[HSE06 + spin-orbit coupling] Ag2HgGeTe2Se2 [C2]: Seebeck coefficient α without doping (third most conductive axis, T = 300 K) = -662 uV/K, Seebeck coefficient α without doping (third most conductive axis, T = 600 K) = -350 uV/K, Seebeck coefficient α without doping (third most conductive axis, T = 900 K) = -253 uV/K
[r2SCAN+rVV10] Ba2NiZn [R3m]: nearest-neighbour bond length d(Ni–Zn) = 2.52 Å, nearest-neighbour bond length d(Ba–Ni) = 3.29 Å, nearest-neighbour bond length d(Ba–Zn) = 3.29 Å
[SevenNet-l3i5 (machine-learned potential)] Sc4PdHg [P4/mmm]: average volume per atom = 21.3 Å3/atom
[DFT-r2SCAN] Ti2Ga3Al3 [Pmmm]: occupation n_3d per Ti atom = 3.2, E_F-referenced center of mass of the occupied Ti 3d partial DOS = -2.21 eV, occupation n_4s per Ga atom = 1.0, E_F-referenced center of mass of the occupied Ga 4s partial DOS = -7.34 eV, occupation n_4p per Ga atom = 2.3, E_F-referenced center of mass of the occupied Ga 4p partial DOS = -4.40 eV
[DFT-r2SCAN] Sc2ZnAl2 [C2/m]: elastic modulus c44 = 73.2 GPa, elastic modulus c55 = 26.9 GPa, elastic modulus c66 = 55.4 GPa, elastic modulus c15 = 18.0 GPa, elastic modulus c25 = -14.1 GPa, elastic modulus c35 = 15.8 GPa
[DFT-r2SCAN] Ir2ZnIn [Fm-3m]: plasma frequency = 6.54 eV, v_F,rms = 10.1 ×10⁵ m/s, electrical resistivity times electron MFP = 11.8 ×10⁻¹⁶ Ω m²
[DFT-r2SCAN] CsAg(NO3)2 [C2/m]: Fröhlich polaron constant α of conduction electrons = 15.3, mean polar LO phonon energy = 20 meV
[DFT-HSE06] PbSe [Cm]: calculated E_g^dir = 1.44 eV, calculated fundamental gap including spin–orbit effects = 0.93 eV, calculated minimum direct band gap with spin-orbit coupling = 0.96 eV; vs experimental value: PbSe (phase not stated): band gap = 0.27 eV (300 K, at L point); PbSe (rocksalt, Fm-3m): smallest direct gap = 0.29 eV (300 K)
[r2SCAN with HSE06 band edges] Zn3Pt/SiO2 (remark: a learned potential made the glass; doubtful): Φ_Bp = 5.31 eV
[DFT-r2SCAN] InF2 [C2/m]: B/G ratio = 2.73, longitudinal elastic wave velocity (v_l) = 3.53 km s⁻¹, transverse wave speed c_T = 1.75 km s⁻¹, Debye-averaged speed of sound = 1.96 km s⁻¹, T_Debye = 238 K, minimal lattice thermal conductivity (k_min) = 0.65 W/m-K
[DFT-r2SCAN] Pd3S4 [Fd-3m]: interband contribution to ε_2 at 0.5 eV = 11, interband contribution to ε_2 at 0.75 eV = 24, interband contribution to ε_2 at 1 eV = 47, interband contribution to ε_2 at 1.25 eV = 34, interband contribution to ε_2 at 1.5 eV = 39, interband contribution to ε_2 at 2 eV = 22
[r2SCAN+rVV10 with HSE06 band edges] GaSe on Bi2Te3 (remark: this method failed a lab check: barrier for holes): ΔE_v (Bi2Te3 relative to GaSe) = 0.731 eV
[DFT-HSE06] PrTbNBr3 [C2/m] (remark: 4f levels left out): calculated E_g^dir = 3.37 eV
[r2SCAN with HSE06 band edges] Ba3Sc4O9 [R-3m], Ba-on-Sc antisite (Ba_Sc), 6c site (0, 0, 0.16) (remark: further charges may be stable): number of unpaired electrons in the 0 charge state = 1, number of unpaired electrons in the -1 charge state = 0.00
[r2SCAN+rVV10] Fm-3m CaO(100) on R3c LiNbO3(11-20): W_sep = 0.965 J/m^2, minimum interfacial distance = 1.84 Å
[DFT-r2SCAN] Sc8C3N [R-3m]: ħω_p,a = 2.7 eV, plasma frequency ω_p along c = 1.1 eV
[DFT-r2SCAN] tetragonal HfO2: absolute value of the nuclear quadrupole coupling constant of oxygen = 0.532 MHz, O NQR frequency ν_NQR (highest line) = 0.158 MHz
[DFT-HSE06] CsOH·3H2O [P21/c], H-site vacancy (V_H), 4e Wyckoff site, (x, y, z) = (0.35, 0.66, 0.41): (+3/+2) charge transition level above the VBM = 0.88 eV, (+3/+2) charge transition level below the CBM = 5.63 eV, (+2/+1) charge transition level above the VBM = 2.01 eV, (+2/+1) charge transition level below the CBM = 4.50 eV, (+1/-1) charge transition level above the VBM = 2.40 eV, (+1/-1) charge transition level below the CBM = 4.11 eV
[the Bethe-Salpeter equation (on r2SCAN's bands)] alpha-quartz SiO2 [P3221], gap: HSE06: BSE binding energy of the lowest singlet exciton = 1.256 eV, energy of the first bright exciton relative to the lowest singlet exciton = 1071 meV, splitting between the lowest singlet and the first non-dark singlet = 0.000 meV, exciton singlet–triplet splitting = 272.9 meV; vs experimental value: exciton binding energy = 0.6 eV (α-quartz, single crystal, approximate, absorption edge minus first exciton peak)
[DFT-r2SCAN] HfZrTiNi2Pd2As4 [Pm]: As 4p projected DOS at the Fermi level (states/eV per As atom) = 0.072
[DFT-r2SCAN] ordered Hf0.5Ti0.5Zn2 [Pmmm]: plasma frequency = 3.68 eV, v_F,rms = 3.54 ×10⁵ m/s, electrical resistivity times electron MFP = 13.6 ×10⁻¹⁶ Ω m², ω_p,min = 2.47 eV, ω_p,max = 5.31 eV, figure of merit ρλ along the optimal transport axis = 6.75 ×10⁻¹⁶ Ω m²
[PET-OMat-S (machine-learned potential)] Ca2FeO3 [Immm] (remark: without LO-TO splitting): highest-frequency Γ mode without LO–TO splitting = 671 1/cm
[r2SCAN+U] RbVBP2O8(OH) [P21/c]: hull distance = 0.0 meV/atom, density = 3.15 g cm⁻³
[DFT-r2SCAN] Zr2AgZn2 [P4/mbm]: N(E_F) = 0.63 per eV per atom